Simulation summary

| compound | space group | method | r2SCAN band gap with spin-orbit coupling [eV] |
|---|---|---|---|
| KNaIn2Cl8 | I-4 | r2SCAN+SOC | 3.96 |
| dilithium sulfide | Pnma | r2SCAN+SOC | 4.53 |